First-principles data

Calculations on the (101̄3) facet of Al1 Hf1 Ti1 (P6₃/mmc) with DFT-r2SCAN yield a γ_surf of 2.15 J m-2.

Calculations on the (112̄0) facet of In1 La2 (P6̄m2) (In1 La2 termination above In1 La2) with DFT-r2SCAN yield a γ_surf of 0.79 J m-2.

Calculations on the (010) facet of Mg2 Ni1 Rh1 Sb2 (Ibam) (12.4 Å film) with DFT-r2SCAN yield a γ_surf of 0.65 J m-2.

Calculations on the (101) facet of Ge1 Ru4 Sn1 Zn2 (P4/mmm) with r2SCAN+rVV10 yield a γ_surf of 2.20 J m-2.

Calculations on the (100) facet of Cr1 Ir2 Rh1 (I4/mmm) (7.5 Å film) with DFT (LDA) (remark: doubtful: it includes the strain energy of another functional's geometry) yield a γ_surf of 3.71 J m-2.

Calculations on the (10-11) surface of RbInBr2 (R-3m) with r2SCAN+rVV10 (remark: perhaps lowered by a distortion) yield a γ_surf of 0.18 J m-2.

Calculations on the (001) surface of KAuS3 (C2/c) (10.3 Å film) with DFT-PBEsol yield a γ_surf of 0.11 J m-2.

With DFT-r2SCAN, we obtain for the (011) facet of Li1 O4 Rh1 Ti1 (Imma) a γ_surf of 1.41 J m-2.

With DFT-r2SCAN, we obtain for the (001) facet of Al1 F5 Mg1 (C2/c) a γ_surf of 0.60 J m-2.

Calculations on the (100) surface of HfCuSi2 (P4/nmm) (5.5 Å film) with r2SCAN+SOC yield a γ_surf of 2.12 J m-2.

Calculations on the (101) surface of Bi2MgO5 (Pbca) with DFT-r2SCAN yield a γ_surf of 0.82 J m-2.

Calculations on the (011̄3) facet of C3 Re2 Sc1 W1 (P3m1) with DFT-r2SCAN yield a γ_surf of 2.58 J m-2.

Calculations on the (100) facet of NbO (niobium monoxide) (Pm3̄m) with DFT-r2SCAN yield a γ_surf of 1.67 J m-2.

Calculations on the (010) facet of Al2 La2 Pd3 (Cmcm) with DFT-r2SCAN yield a γ_surf of 1.01 J m-2.

With DFT-HSE06, we obtain for the (100) facet of Ag4 Ba1 Pd2 (I4/mmm) (7.0 Å film) (remark: doubtful: it includes the strain energy of another functional's geometry) a γ_surf of 0.66 J m-2.

With DFT-r2SCAN, we obtain for the (100) facet of Fe2 Ga1 Ni1 (I4/mmm) (3.5 Å film) (remark: doubtful: it includes the strain energy of another functional's geometry) a γ_surf of 1.99 J m-2.

Calculations on the (010) surface of CdZnSb4 (F222) with r2SCAN+rVV10 yield a γ_surf of 0.42 J m-2.

With DFT-r2SCAN, we obtain for the (01-18) surface of Ti5Sn2N3 (R-3m) a γ_surf of 1.26 J m-2.

Calculations on the (110) surface of Ti3TaC4 (Pm-3m) (ending in half a plane of Ti2C2 over TiTaC2) with DFT-r2SCAN yield a γ_surf of 2.78 J m-2.

With r2SCAN+rVV10, we obtain for the (1̄11) facet of Ge1 Se3 Tl2 (P1̄) a γ_surf of 0.25 J m-2.

With DFT-r2SCAN, we obtain for the (001) facet of Ba2 Nb1 O4 (I4/mmm) a γ_surf of 0.49 J m-2.

With DFT-r2SCAN, we obtain for the (001) surface of WNi6Zn (Cmmm) a γ_surf of 2.30 J m-2.

With DFT-r2SCAN, we obtain for the (011) facet of Cu1 Ge1 Si2 Sr2 (Fmmm) a γ_surf of 1.01 J m-2.

Calculations on the (101) facet of tetragonal cadmium diphosphide with DFT-r2SCAN yield a γ_surf of 0.72 J m-2.

Calculations on the (100) surface of (NH4)4NbW4O15 (P-4) with DFT-r2SCAN yield a γ_surf of 0.57 J m-2.

With DFT-r2SCAN, we obtain for the (001) surface of GdMnNi2Cu2 (Cmmm) a γ_surf of 1.78 J m-2.

With DFT-r2SCAN, we obtain for the (010) facet of Ir2 Mn1 Te6 (C2/m) (Ir2 Mn1 Te6 termination above Ir2 Mn1 Te6) a γ_surf of 0.80 J m-2.

With DFT-r2SCAN, we obtain for the (001) surface of Ba5SrAu5 (C2/m) (ending in half a plane of Ba over BaAu) a γ_surf of 0.46 J m-2.

Calculations on the (112̄0) facet of Fe9 Si1 Th2 (P3m1) with DFT-r2SCAN yield a γ_surf of 1.97 J m-2.

With r2SCAN+rVV10, we obtain for the (001) surface of Sn17Te7S24Cl20 (P1) a γ_surf of 0.14 J m-2.

Calculations on the (401) facet of Co3 Ga1 Ni2 (C2/m) with DFT-r2SCAN yield a γ_surf of 1.91 J m-2.

With DFT-r2SCAN, we obtain for the (11-20) surface of LaLuO3 (P3m1) (5.6 Å film) a γ_surf of 1.32 J m-2.